Calculated properties

Within GAM, tetragonal Ag₂CuSbSe₄ [I4̄] is found to have a conventional cell volume of 457.3 Å³ and a number of formula units Z of 2.
orthorhombic MoAl₂Cu intermetallic [Pmmm] was studied in r²SCAN, where its conventional cell volume (4 atoms) equals 56.35 Å³.
Within r²SCAN, rhombohedral barium magnesium bismuth bromide BaMgBiBr [R3̄m] is found to have a conventional cell volume (hexagonal axes) of 865.2 Å³ and a number of formula units Z of 6.
tetragonal Li₂InSn₂ intermetallic [I4/mmm] was studied in r²SCAN, where its conventional cell volume equals 214.7 Å³ and its number of formula units Z equals 2.
Within r²SCAN+rVV10, Rb2PdBr4 [P4/mmm] is found to have a conventional cell volume (7 atoms) of 251.4 Å³ and a volume per atom of 35.92 Å³.
tetragonal Ni₂O(PO₄) [I4₁/amd] was studied in PBE, where its conventional cell volume (Z = 4) equals 339.2 Å³.
tetragonal barium calcium titanium oxide BaCaTi₂O₆ [P4/mmm] was studied in PBE, where its conventional cell volume equals 123.8 Å³, its number of formula units Z equals 1 and its volume per atom equals 12.38 Å³.
AuO2 [Cmcm] was studied in r²SCAN+rVV10, where its conventional cell volume (12 atoms) equals 155.8 Å³ and its volume per atom equals 12.98 Å³.
cubic Nb₈TaAl₃Mo₄ intermetallic [Pm3̄m] was studied in r²SCAN, where its conventional cell volume (16 atoms) equals 272.2 Å³.
Within BEEF-vdW, Ti8CuNi2Pt [I4/mmm] is found to have a conventional cell volume of 367.8 Å³ and a number of atoms in the cell of 24.
Within PBEsol, monoclinic RbIBr [C2/m] is found to have a conventional cell volume (12 atoms) of 527.8 Å³ and a volume per atom of 43.98 Å³.
Within PET-OMat-S (machine-learned potential), tetragonal TaNiCo₂ intermetallic [P4/mmm] is found to have a conventional cell volume (Z = 1) of 48.46 Å³ and a volume per atom of 12.11 Å³.
Within optB86b-vdW, AgAlTe2 [I-42d] is found to have a conventional cell volume (16 atoms) of 490.6 Å³.
Within r²SCAN, orthorhombic strontium hafnium cobalt phosphide SrHf₂CoP₄ [Cmmm] is found to have a conventional cell volume of 632.6 Å³ and a number of formula units Z of 4.
Within r²SCAN, La4AuGe3 [Pmm2] is found to have a conventional cell volume of 220.2 Å³, a number of formula units Z of 1 and a volume per atom of 27.53 Å³.
orthorhombic praseodymium actinium nitride PrAcN₂ [Pna2₁] was studied in r²SCAN, where its conventional cell volume (Z = 4) equals 367.7 Å³.
orthorhombic lithium bismuth indium fluoride Li₂BiInF₆ [C222₁] was studied in r²SCAN, where its conventional cell volume equals 580.4 Å³ and its number of formula units Z equals 4.
Within HSE06, monoclinic YCdIn₂ intermetallic [C2/m] is found to have a conventional cell volume (8 atoms) of 192.6 Å³.
Within PET-OMat-S (machine-learned potential), rhombohedral HgMgSeTe [R3m] is found to have a conventional cell volume (hexagonal axes, 12 atoms) of 389.2 Å³.
Within SevenNet-l3i5 (machine-learned potential), orthorhombic Sb₂TiFeO₆ [Pmm2] (remark: not the ground state) is found to have a conventional cell volume of 145.6 Å³ and a number of formula units Z of 1.
Within r²SCAN, rhombohedral thallium bismuth sulfide [R3̄m] is found to have a conventional cell volume (hexagonal axes, Z = 3) of 327.6 Å³ and a volume per atom of 27.30 Å³.
Within LDA, L21 TaFe₂Al is found to have a conventional cell volume (Z = 4) of 194.5 Å³.
Within r²SCAN+rVV10, monoclinic sodium osmium tantalum oxide Na₂OsTaO₆ [C2/m] is found to have a conventional cell volume (Z = 2) of 227.0 Å³.
AlB2-type zirconium diboride [P6/mmm] was studied in PET-OMat-S (machine-learned potential), where its conventional cell volume equals 30.88 Å³ and its number of atoms in the cell equals 3.